Simulation summary

Al4AsSb3 (P3m1) by PET-OMat-S (machine-learned potential) (remark: without LO-TO splitting) => top zone-centre optical mode 344 cm^-1
BaHfN₂ (No. 129) by PBEsol (remark: without LO-TO splitting) => top zone-centre optical mode 706 cm^-1